First-principles data

| compound | symmetry | theory | colour CIELAB (L*) | colour CIELAB (a*) | colour CIELAB (b*) | colour CIELAB (C*) |
|---|---|---|---|---|---|---|
| Ti5Ni4Ru | P4/mmm | DFT-r2SCAN | 71 | -2 | -9 | 9 |
| La6Pt5 | C2/m | DFT-r2SCAN | 82 | -5 | 40 | 41 |
| Au3Si | Pmmn | DFT-r2SCAN | 86 | 0.00 | 6 | 6 |
| HfZrCo2 | P4/mmm | DFT-r2SCAN | 73 | 1 | -5 | 5 |
| SrCa2B18 | P4/mmm | DFT-r2SCAN | 62 | -2 | -6 | 6 |
| Ba2CuSi | Amm2 | DFT-r2SCAN | 72 | 0.00 | 0.00 | 0.00 |
| LaY4S5 | Immm | DFT-r2SCAN | 85 | 1 | 32 | 32 |
| SrNiAuGa2 | P4/nmm | DFT-r2SCAN | 83 | 4 | 4 | 6 |